r2SCAN predicts that ScMgPdZn (space group F-43m, No. 216) has a permittivity at 633 nm (ε1) of -5.2 and a permittivity at 633 nm (ε2) of 5.3.

HSE06 predicts that Rb2CaUS4 (space group P2/m, No. 10) has a calculated band gap of 2.54 eV.

r²SCAN+rVV10 gives SOF2 (space group Cm, No. 8) a net moment of 0.00 μB per atom.

sX-LDA predicts that the (100) face of Ba2Sr2P2O (space group I4/mmm, No. 139) (4.8 Å thin film) has a surface ionization energy of 2.52 eV.

r²SCAN+rVV10 predicts that TaNiSe5 (space group Cmcm, No. 63) has a wavelength (dip in reflectance) of 410 nm and a reflectance (dip in reflectance) of 32 %.

r²SCAN+rVV10 with HSE06 band edges predicts that antisite Sb on the In sublattice (Sb_In) in InAlSb2 (space group R3m, No. 160) has a transition level above valence band (+2/+1) of 0.29 eV, a transition level below conduction band (+2/+1) of 0.87 eV, a transition level above valence band (+1/0) of 0.72 eV and a transition level below conduction band (+1/0) of 0.44 eV.

r²SCAN+rVV10 predicts that amorphous Si–H (58 at.% Si and 42 at.% H, 1.881 g/cc) (remark: a learned potential made the glass) has a harmonic heat capacity (500 K) of 1.13 J/(g K) and a harmonic heat capacity (600 K) of 1.19 J/(g K).

r2SCAN gives Cs2NaRhH6 (space group P-3m1, No. 164) a bulk over shear modulus of 1.63, a longitudinal sound speed of 2.52 km/s, a transverse sound speed of 1.46 km/s, a mean sound speed of 1.62 km/s, a Debye temperature of 180 K and a minimum lattice thermal conductivity of 0.42 W/(m K).

r²SCAN+U gives MnTi(BO3)2 (space group R-3, No. 148) (evaluated at temperature T = 600 K) a median free path (heat carriers) of 9.7 nm, a median speed (heat carriers) of 4.1 km/s and a median lifetime (heat carriers) of 2.1 ps.

r2SCAN gives BaCaSn2O6 (space group Pmn21, No. 31) an elastic constant (C11) of 272 GPa, an elastic constant (C12) of 95.5 GPa, an elastic constant (C13) of 103 GPa, an elastic constant (C22) of 279 GPa, an elastic constant (C23) of 96.2 GPa and an elastic constant (C33) of 269 GPa.

r²SCAN+U+rVV10 gives KCoScBr6 (space group C2, No. 5) a volume of 31.1 Å³ per atom.

HSE06 predicts that B8O (space group Pm, No. 6) has a calculated band gap with spin-orbit coupling of 2.88 eV.